{"compound": "CaSiO3", "space_group": "R-3", "method": "r2SCAN", "net magnetic moment [μB/formula unit]": 0.00}
{"compound": "Li2BaAg2S3", "space_group": "P-4m2", "method": "HSE06", "magnetic moment [μB/formula unit]": 0.00}
{"compound": "Sc4GeN3", "space_group": "P6_3/mmc", "method": "r2SCAN+rVV10", "magnetic moment [μB per formula unit]": 0.00}
{"compound": "KClF6", "space_group": "R-3", "method": "r2SCAN", "magnetic moment per formula unit [μB]": 0.00}
{"compound": "MnFeO2", "space_group": "I4_1/amd", "method": "PBE", "remark": "another spin order may be lower", "total spin moment [μB/formula unit]": 8.58}
{"compound": "MnVO4·H2O", "space_group": "C2/c", "method": "r2SCAN", "magnetic moment [μB per formula unit]": 0.00}
{"compound": "CuAgP4", "space_group": "P2_1/c", "method": "r2SCAN", "magnetic moment [μB/formula unit]": 0.00}
{"compound": "Ni6Cd2B", "space_group": "Fm-3m", "method": "PBE", "net magnetic moment [μB per formula unit]": 0.00}
{"compound": "Cr2MnAuN", "space_group": "Pmm2", "method": "r2SCAN", "total magnetic moment [μB per formula unit]": 0.00}
{"compound": "V3GaB8", "space_group": "P-6m2", "method": "PBEsol", "net magnetic moment [μB per formula unit]": 0.00}
{"compound": "La2CoHfO6", "space_group": "P2_1/c", "method": "r2SCAN+U", "net moment per formula unit [μB]": 0.00}
{"compound": "YGeTe3", "space_group": "P-31c", "method": "r2SCAN", "net moment per formula unit [μB]": 0.00}
{"compound": "RbAgNpTe3", "space_group": "Cmcm", "method": "r2SCAN+rVV10", "magnetic moment per formula unit [μB]": 0.00}
{"compound": "Fe2Ni9Ge", "space_group": "P4/mmm", "method": "BEEF-vdW", "remark": "another spin order may be lower", "total magnetic moment [μB/formula unit]": 10.35}
{"compound": "CaMg2P2", "space_group": "P-3m1", "method": "HSE06", "magnetic moment per formula unit [μB]": 0.00}
{"compound": "SrMg2Sb2", "space_group": "P-3m1", "method": "r2SCAN", "net magnetic moment [μB per formula unit]": 0.00}
{"compound": "RaCu16Hg7Ge8S32", "space_group": "P-42m", "method": "r2SCANh", "magnetic moment [μB/formula unit]": 0.00}
{"compound": "NaEuAs2O7", "space_group": "C2", "method": "r2SCAN", "total spin moment per formula unit [μB]": 6.00}
{"compound": "Fe2Co2PtNi", "space_group": "P4/mmm", "method": "PBEsol", "remark": "another spin order may be lower", "magnetic moment per formula unit [μB]": 10.18}
{"compound": "D019 WIr3", "method": "r2SCAN", "total magnetic moment [μB per formula unit]": 0.00}
{"compound": "SrW5Si3", "space_group": "Cmmm", "method": "r2SCAN", "magnetic moment per formula unit [μB]": 0.00}
{"compound": "HgGaON", "space_group": "Pca21", "method": "HSE06", "magnetic moment [μB per formula unit]": 0.00}
{"compound": "Pu2TiF8", "space_group": "C2/m", "method": "r2SCAN+U", "net moment [μB/formula unit]": 0.00}
{"compound": "NiCu", "space_group": "P-6m2", "method": "PBEsol", "M_tot per f.u. [μB]": 0.12}
{"compound": "NiGaO3", "space_group": "P-1", "method": "r2SCAN+U", "remark": "the magnetic order is undecided", "magnetic moment per formula unit [μB]": 0.00}
{"compound": "Ti3MoAs2", "space_group": "P2_1/m", "method": "r2SCAN", "total magnetic moment [μB per formula unit]": 0.00}
{"compound": "ThCr2Si2-type LaNi2As2", "method": "r2SCAN", "net magnetic moment [μB per formula unit]": 0.00}
{"compound": "ZrGe8Si3Se24", "space_group": "P1", "method": "r2SCAN+rVV10", "net moment [μB/formula unit]": 0.00}
{"compound": "Fe6CoSi", "space_group": "R-3m", "method": "r2SCAN", "magnetic moment per formula unit [μB]": 16.98}
{"compound": "CrZrV2O6", "space_group": "R3", "method": "r2SCAN", "remark": "the magnetic order is undecided", "net magnetic moment [μB per formula unit]": 0.00}
{"compound": "V6MoMn", "space_group": "P4/mmm", "method": "r2SCAN", "M_tot per f.u. [μB]": 0.00}
{"compound": "SrTi2HfO6", "space_group": "R32", "method": "PBE", "remark": "another spin order may be lower", "total spin moment [μB/formula unit]": 1.59}